First-principles data

copper thiophosphate (Cu$_3$PS$_4$) [Pmn2$_1$, no. 31] | r2SCAN | optical dielectric constant 8.66 | ionic permittivity 1.28 | optical refractive index 2.94 | refractive index anisotropy (Δn) 0.083 | reflectivity below the band gap 0.243 | high-frequency polarizability α$_∞$ 23.5 Å³ per formula unit
Ba$_2$ZnP$_2$ [Ibam, no. 72] | HSE06 | optical dielectric constant 7.96 | optical refractive index 2.82 | refractive index anisotropy (Δn) 0.294 | reflectivity below the band gap 0.227 | high-frequency polarizability α$_∞$ 23.5 Å³ per formula unit
WSeS [P-6m2] | HSE06 | optical dielectric constant 10.9 | optical refractive index 3.30 | refractive index anisotropy (Δn) 1.298 | reflectivity below the band gap 0.286 | high-frequency polarizability α$_∞$ 10.6 Å³ per formula unit
K2NiF4-type SrLaCoO$_4$ [I4mm, no. 107] | HSE06 | optical dielectric constant 4.96 | optical refractive index 2.23 | refractive index anisotropy (Δn) 0.032 | reflectivity below the band gap 0.145 | high-frequency polarizability α$_∞$ 12.1 Å³ per formula unit